DFT results

Formula & Space group & System & Method & Result & measured \\
\hline
Ba$_{3}$Th$_{2}$UN$_{6}$ & C2/m, No. 12 & - & r2SCAN & energy above hull 0.0 meV/atom; cohesive energy 5.76 eV/atom; states at Fermi level 0.21 per eV per atom; unenhanced Sommerfeld coefficient 6.0 mJ/(mol K²); density 8.73 g/cm³; formation energy with spin-orbit coupling -1.427 eV/atom & - \\
Mn2Ge & P63/mmc & - & r2SCAN & energy above hull 29 meV/atom; cohesive energy 3.60 eV/atom; states at Fermi level 0.41 per eV per atom; unenhanced Sommerfeld coefficient 2.91 mJ/(mol K²); density 7.00 g/cm³ & - \\
VMn$_{3}$Rh$_{4}$ & Pmmm, No. 47 & - & r2SCAN & energy above hull 18 meV/atom; cohesive energy 4.97 eV/atom; states at Fermi level 0.43 per eV per atom; unenhanced Sommerfeld coefficient 8.16 mJ/(mol K²); density 9.33 g/cm³ & - \\
CrTiO2N & Cc & - & r2SCAN, quasi-harmonic to first order, at constant pressure, with the electrons' part, if any & heat capacity at constant pressure at 300 K by r2SCAN 91.0 J/(mol K) & - \\
YCl$_{3}$ & C2/m, No. 12 & - & r2SCAN+rVV10 & vibrational entropy (50 K) 26.0 J/(mol K); vibrational entropy (100 K) 60.0 J/(mol K); vibrational entropy (200 K) 113.2 J/(mol K); vibrational entropy (298 K) 149.6 J/(mol K); vibrational entropy (600 K) 216.8 J/(mol K); vibrational entropy (1000 K) 267.2 J/(mol K) & standard entropy 32.7 cal/(mol K) (CrCl3 type, 298 K) \\
K$_{2}$AuSb & Cmcm, No. 63 & - & r2SCAN+rVV10 & isochoric heat capacity (50 K) 58.0 J/(mol K); isochoric heat capacity (100 K) 84.4 J/(mol K); isochoric heat capacity (200 K) 95.6 J/(mol K); isochoric heat capacity (298 K) 97.6 J/(mol K); isochoric heat capacity (600 K) 99.2 J/(mol K); isochoric heat capacity (1000 K) 99.6 J/(mol K) & - \\
CoSn$_{2}$ & Fm$\bar{3}$m, No. 225 & - & r2SCAN & mean linear thermal expansion coefficient at 300 K 13.43 10⁻⁶/K; mean Grüneisen parameter at 300 K 1.976; heat capacity at constant pressure at 300 K 74.64 J/(mol K); entropy at 298.15 K 111.30 J/(mol K) & - \\
Ru2TiSn & P4/mmm & - & r2SCAN & energy above hull 88 meV/atom; cohesive energy 5.69 eV/atom; states at Fermi level 0.02 per eV per atom; unenhanced Sommerfeld coefficient 0.20 mJ/(mol K²); density 9.99 g/cm³; formation energy with spin-orbit coupling -0.556 eV/atom & - \\
MgO & P63/m & - & r2SCAN & lowest optical phonon at the zone centre (negative if imaginary) 134.7 cm⁻¹; mean linear thermal expansion coefficient at 300 K 3.575 10⁻⁶/K; mean Grüneisen parameter at 300 K 0.502; heat capacity at constant pressure at 300 K 35.90 J/(mol K); entropy at 298.15 K 30.34 J/(mol K) & MgO (Fm-3m): linear thermal expansion coefficient 13 10⁻⁶/K (ceramic, 298 to 973 K), Grüneisen parameter 1.55 (thermodynamic, from αK_T/ρC_V), standard entropy 6.4 cal/(mol K) (298 K, low-temperature heat capacity); MgO (periclase): heat capacity 8.88 cal/(mol K) (298 K, macrocrystalline) \\
Sc2AuAl & P4/mmm & - & r2SCAN & energy above hull 47 meV/atom; cohesive energy 4.42 eV/atom; states at Fermi level 0.51 per eV per atom; unenhanced Sommerfeld coefficient 4.76 mJ/(mol K²); density 6.67 g/cm³; formation energy with spin-orbit coupling -0.665 eV/atom & - \\
CoPt$_{15}$Zn$_{4}$ & P4/mmm, No. 123 & - & r2SCAN & energy above hull 1 meV/atom; cohesive energy 5.11 eV/atom; states at Fermi level 0.83 per eV per atom; unenhanced Sommerfeld coefficient 39.2 mJ/(mol K²); density 18.33 g/cm³; formation energy with spin-orbit coupling -0.298 eV/atom & - \\
ScBeB$_{14}$ & Imma, No. 74 & - & r2SCAN & energy above hull 0.0 meV/atom; cohesive energy 6.14 eV/atom; states at Fermi level 0.08 per eV per atom; unenhanced Sommerfeld coefficient 3.0 mJ/(mol K²); density 2.87 g/cm³ & - \\
Pd$_{8}$Ge$_{2}$Si & C2/m, No. 12 & - & r2SCAN & energy above hull 27 meV/atom; cohesive energy 4.61 eV/atom; states at Fermi level 0.33 per eV per atom; unenhanced Sommerfeld coefficient 8.7 mJ/(mol K²); density 10.4 g/cm³ & - \\
HfSiAs & P4/nmm, No. 129 & - & r2SCAN & energy above hull 21 meV/atom; cohesive energy 5.38 eV/atom; states at Fermi level 0.30 per eV per atom; unenhanced Sommerfeld coefficient 2.13 mJ/(mol K²); density 8.82 g/cm³; formation energy with spin-orbit coupling -0.747 eV/atom & - \\
La$_{3}$Ir$_{2}$In$_{4}$ & P$\bar{6}$, No. 174 & - & r2SCAN & energy above hull 1 meV/atom; cohesive energy 4.71 eV/atom; states at Fermi level 0.54 per eV per atom; unenhanced Sommerfeld coefficient 11.43 mJ/(mol K²); density 9.31 g/cm³; formation energy with spin-orbit coupling -0.741 eV/atom & - \\
Ba$_{6}$V$_{4}$SeS$_{15}$ & R3c, No. 161 & - & a learned potential, harmonic, at constant volume, without any electrons' part, on a structure that the potential relaxed and DFT didn't & harmonic heat capacity at 298 K by a learned potential 585 J/(mol K) & - \\
La$_{3}$Cu$_{3}$In & Cmcm, No. 63 & - & r2SCAN & energy above hull 34 meV/atom; cohesive energy 3.99 eV/atom; states at Fermi level 0.87 per eV per atom; unenhanced Sommerfeld coefficient 14.42 mJ/(mol K²); density 7.09 g/cm³ & - \\
SrPd4Au2 & I4/mmm & - & r2SCAN & energy above hull 77 meV/atom; cohesive energy 3.94 eV/atom; states at Fermi level 0.32 per eV per atom; unenhanced Sommerfeld coefficient 5.25 mJ/(mol K²); density 11.74 g/cm³; formation energy with spin-orbit coupling -0.374 eV/atom & - \\
zircon-type TiSiO$_{4}$ & - & - & r2SCAN & mean linear thermal expansion coefficient at 300 K 4.203 10⁻⁶/K; mean Grüneisen parameter at 300 K 1.105; heat capacity at constant pressure at 300 K 98.58 J/(mol K); entropy at 298.15 K 79.92 J/(mol K) & - \\
Nb$_{2}$Al & I4/mmm, No. 139 & - & PBEsol+DMFT & electronic heat capacity coefficient γ 9.807 mJ/(mol K²) & - \\
LaRh$_{3}$GeB & Cmcm, No. 63 & - & r2SCAN & energy above hull 48 meV/atom; cohesive energy 5.84 eV/atom; states at Fermi level 0.28 per eV per atom; unenhanced Sommerfeld coefficient 4.02 mJ/(mol K²); density 8.61 g/cm³ & - \\
PtInF$_{6}$ & P$\bar{1}$, No. 2 & - & r2SCAN & vibrational entropy (50 K) 23.2 J/(mol K); vibrational entropy (100 K) 68.0 J/(mol K); vibrational entropy (200 K) 149.6 J/(mol K); vibrational entropy (298 K) 212.8 J/(mol K); vibrational entropy (600 K) 339.2 J/(mol K); vibrational entropy (1000 K) 438.4 J/(mol K) & - \\
Ti5AlC2 & P-6m2 & on the lattice of Zr5AlC2 & PBEsol+DMFT & electronic heat capacity coefficient γ 14.536 mJ/(mol K²) & - \\
KV$_{3}$O$_{8}$ & P2$_{1}$/m, No. 11 & - & r2SCAN & isochoric heat capacity (50 K) 40 J/(mol K); isochoric heat capacity (100 K) 96 J/(mol K); isochoric heat capacity (200 K) 174 J/(mol K); isochoric heat capacity (298 K) 218 J/(mol K); isochoric heat capacity (600 K) 270 J/(mol K); isochoric heat capacity (1000 K) 288 J/(mol K) & - \\
NbV$_{2}$Se$_{4}$S$_{2}$ & P3m1, No. 156 & - & r2SCAN+rVV10 & energy above hull 49 meV/atom; cohesive energy 4.70 eV/atom; states at Fermi level 0.24 per eV per atom; unenhanced Sommerfeld coefficient 5.04 mJ/(mol K²); density 5.08 g/cm³ & - \\
TiV$_{2}$Se$_{4}$ & C2/m, No. 12 & - & r2SCAN & vibrational entropy (50 K) 18.2 J/(mol K); vibrational entropy (100 K) 70.0 J/(mol K); vibrational entropy (200 K) 162.4 J/(mol K); vibrational entropy (298 K) 225.4 J/(mol K); vibrational entropy (600 K) 343.7 J/(mol K); vibrational entropy (1000 K) 431.9 J/(mol K) & - \\
HfPtCuZn & F$\bar{4}$3m, No. 216 & - & r2SCAN & energy above hull 88 meV/atom; cohesive energy 4.95 eV/atom; states at Fermi level 0.50 per eV per atom; unenhanced Sommerfeld coefficient 4.68 mJ/(mol K²); density 13.49 g/cm³; formation energy with spin-orbit coupling -0.592 eV/atom & - \\
ScGaAl$_{6}$ & Cmmm, No. 65 & - & r2SCAN & energy above hull 115 meV/atom; cohesive energy 3.68 eV/atom; states at Fermi level 0.35 per eV per atom; unenhanced Sommerfeld coefficient 6.64 mJ/(mol K²); density 3.39 g/cm³ & - \\
ordered PbS$_{0.75}$Se$_{0.25}$ & P4/mmm, No. 123 & - & PBEsol & entropy at 298.15 K 92.48 J/(mol K) & - \\
MoZn$_{3}$ & Pm$\bar{3}$m, No. 221 & - & r2SCAN & energy above hull 0.0 meV/atom; cohesive energy 2.59 eV/atom; states at Fermi level 0.21 per eV per atom; unenhanced Sommerfeld coefficient 2.00 mJ/(mol K²); density 8.66 g/cm³ & - \\
(110)-oriented V$_{4}$Ru$_{3}$Co surface & P4/mmm, No. 123 & d$_{slab}$ = 4.2 Å & PBEsol+DMFT & electronic heat capacity coefficient γ 34.504 mJ/(mol K²) & - \\
AlZr$_{4}$Se$_{8}$ & F$\bar{4}$3m, No. 216 & - & r2SCAN & energy above hull 25 meV/atom; cohesive energy 5.03 eV/atom; states at Fermi level 0.38 per eV per atom; unenhanced Sommerfeld coefficient 11.6 mJ/(mol K²); density 5.33 g/cm³ & - \\